Crystal; Symmetry; Case; Functional; Remark; Result
Zr5Fe2Pd intermetallic; I4/mcm, No. 140; -; r²SCAN; -; E_form -0.15 eV per atom
Ti6FeNi intermetallic; I4/mmm, No. 139; -; r²SCAN; -; bulk modulus 127 GPa
SrMn(SO4)2; R-3; -; r²SCAN+U; -; bulk modulus 64 GPa
W2C (010) deposited on polar orthorhombic ZrO2 (110); -; -; r²SCAN+rVV10 with HSE06 band edges; this method failed a lab check: a barrier's change between two metals on one substrate; "Schottky barrier to the conduction band 1.28 eV; Schottky barrier to the valence band 4.23 eV"
La4K4Cs8H3F21; P-1, No. 2; (1-10) surface; r²SCAN; -; surface formation energy 0.25 J/m^2
HgCl2·H2O; Cmc21; -; HSE06; -; "theoretical E_g^dir 3.27 eV; theoretical band gap including spin-orbit coupling 3.10 eV; theoretical E_g^dir (with SOC) 3.24 eV"
α-FeSO4; Cmcm, No. 63; -; r²SCAN+U; -; "single-crystal elastic constant C44 47.4 GPa; single-crystal elastic constant C55 56.3 GPa; single-crystal elastic constant C66 36.8 GPa"
Rb2HgO2 (001)/Ge (110), coincidence cell 4; -; -; r²SCAN+rVV10; -; "separation work 0.235 J/m^2; minimum atom–atom distance between film and substrate 3.51 Å; interfacial dipole -1.78 eV"
praseodymium silicide (Pr5Si4); P41212, No. 92; -; r²SCAN; -; "Drude plasma frequency 1.29 eV; rms Fermi velocity ⟨v_F²⟩^(1/2) 1.61 ×10⁵ m/s; ρλ 51.5 ×10⁻¹⁶ Ω m²; minimum plasma frequency 1.26 eV; max. plasma freq. 1.35 eV; resistivity × MFP along the best axis 48.1 ×10⁻¹⁶ Ω m²"
calcium cadmium oxide (Ca4CdO5); I4/m, No. 87; -; r²SCAN; -; "mean Ca Bader volume 11.4 Å^3; mean Cd Bader volume 15.2 Å^3; mean O Bader volume 15.0 Å^3"
Sc3Br2ClI6; Cm, No. 8; -; LDA; doubtful: it includes the strain energy of another functional's geometry; formation energy referenced to the Cm phases of ScBrI2 and ScClI2 0.052 meV atom⁻¹
PuRb2I4Cl2; P-1, No. 2; -; r²SCAN+rVV10; -; "closest Pu–Cl contact distance 2.58 Å; closest Pu–I contact distance 2.99 Å; closest Rb–Cl contact distance 3.36 Å"
strontium vanadium molybdenum oxide (Sr2VMoO6); Cmmm, No. 65; -; r²SCAN+U; -; electron band mass 1.30 m_0
Si-I; -; C-Te pair (C_i–Te_Si); HSE06; the host may rearrange around Te_Si–C_i(+1); pair binding energy for Te_Si (q = +1) + C_i (q = 0) ⇌ (Te_Si–C_i) (q = +1) (> 0 is attractive) 1.24 eV
CrAlMgO4 spinel; Imma, No. 74; -; r²SCAN+U; -; "E_above_hull 2 meV atom⁻¹; mass density 4.00 g/cc"
wolframite-type VInO4; P2/c, No. 13; conduction electrons; r²SCAN + spin-orbit coupling; -; "Seebeck coefficient at 900 K and a carrier concentration of 1e+18 cm⁻³ -788 μV/K; Seebeck coefficient at 900 K and a carrier concentration of 1e+19 cm⁻³ -590 μV/K; Seebeck coefficient at 900 K and a carrier concentration of 1e+20 cm⁻³ -392 μV/K; Seebeck coefficient at 900 K and a carrier concentration of 1e+21 cm⁻³ -199 μV/K"
barium copper platinum oxide (Ba2Cu2PtO6); R-3m, No. 166; -; HSE06; -; "maximum absolute local magnetic moment on Cu (atomic-sphere integration) 0.62 μB; maximum absolute local magnetic moment on O (atomic-sphere integration) 0.12 μB"
Ag2CdSiSe3S; Cm; F on Se's site, site 2a at 0.67 0 0.24; r²SCAN+rVV10 with HSE06 band edges; further charges may be stable; "(+1/-1) charge transition level above the VBM 1.46 eV; (+1/-1) charge transition level below the CBM 0.05 eV"
BiTeSe; C2/m, No. 12; conduction electrons; r²SCAN + spin-orbit coupling; The undoped crystal's own electrons and holes change the coefficient by 10 μV/K or more up to 10¹⁹ per cm³ at 300 K, up to 10²⁰ at 600 K and up to 10²⁰ at 900 K, and the second set's often at heavier doping and lower temperature too. Those values, of which some even have their sign reversed, hang on the gap, and on giving electrons and holes the same relaxation time. r2SCAN usually makes a gap too narrow. HSE06 gives these bands a gap of 0.04 eV; "Seebeck coefficient at 300 K and a carrier concentration of 1e+18 cm⁻³ 21 μV/K; Seebeck coefficient at 300 K and a carrier concentration of 1e+19 cm⁻³ -175 μV/K; Seebeck coefficient at 300 K and a carrier concentration of 1e+20 cm⁻³ -117 μV/K; Seebeck coefficient at 300 K and a carrier concentration of 1e+21 cm⁻³ -20 μV/K"
SrH2S2; -; sheet, two layers, parallel, H over S; rVV10; -; bilayer binding energy 0.259 J/m^2
CaGa2Bi2 intermetallic; R-3m, No. 166; -; r²SCAN+rVV10; -; "PDOS(E_F) of calcium 3d orbitals per eV per atom of Ca 0.026; PDOS(E_F) of gallium 4s orbitals per eV per atom of Ga 0.031; PDOS(E_F) of gallium 4p orbitals per eV per atom of Ga 0.011; PDOS(E_F) of bismuth 6s orbitals per eV per atom of Bi 0.006; PDOS(E_F) of bismuth 6p orbitals per eV per atom of Bi 0.052"
NaLiNb2S4; P-3m1; -; r²SCAN+D3(BJ); -; theoretical minimum vertical band gap 1.658 eV
Ca3Au2Sn3; Cmcm; -; r²SCAN; -; "bare Drude plasma energy 3.42 eV; smallest eigenvalue of the unscreened plasma frequency tensor 2.80 eV; lowest plasmon frequency 12.14 eV; solar absorptance α_s (opaque) 49 %; VLT (10 nm film) 23 %; spectral width of the hyperbolic regime 0.00 eV"
BaSe2S; P21; -; HSE06; -; theoretical E_g^dir 2.08 eV
V3B2O6; Pnnm, No. 58; double counting: following, bands: r2scan, kelvin: 600; r²SCAN+DMFT at 600 K; -; share of the density of states projected onto magnetic ions at the poorer gap edge in dynamical mean-field theory (0 if there is no gap or a wide band sets it) 71 %
NbCoRuIr intermetallic; Pmmm, No. 47; -; r²SCAN; -; "DOS at E_F with SOC 0.66 per eV per atom; binding energy per atom relative to free atoms (SOC included) 6.18 eV per atom"
cadmium rhodium oxide (CdRh2O4); Fd-3m, No. 227; -; r²SCAN; -; "principal component of the electric field gradient at the cadmium site 0.00 ×10²¹ V/m²; principal component of the electric field gradient at the rhodium site -1.57 ×10²¹ V/m²; EFG asymmetry (Rh) 0.00; principal component of the electric field gradient at the oxygen site -1.08 ×10²¹ V/m²; EFG asymmetry (O) 0.00; absolute value of the nuclear quadrupole coupling constant of oxygen 0.670 MHz"
rubidium cerium actinium oxide (Rb3CeAc3O8); R-3m, No. 166; -; r²SCAN + spin-orbit coupling; -; "valence-band spin splitting 0.00 meV; linear spin-splitting coefficient for holes 0.00 eV Å; conduction band spin-splitting energy 0.00 meV; spin-splitting coefficient α for conduction electrons 0.00 eV Å"
scheelite-type MoCaO4; I41/a, No. 88; Ca vacancy hopping, ion charge: 2, path: the easiest; HSE06 on a learned potential's paths; -; migration barrier E_m 1.81 eV
TaVRu2 intermetallic; P4/mmm, No. 123; fixed ZrVRu2 cell; PBEsol; -; lowest optical-branch frequency at the BZ center (negative for an imaginary mode) 54.53 cm-1
AlLiSi2O6; C2/c, No. 15; (001) surface, 7.4 Å slab; HISS; -; E_vac − E_CBM 2.11 eV
sodium cobalt manganese oxide (Na3Co3MnO8); R-3m, No. 166; -; HSE06; -; theoretical band gap E_g 3.71 eV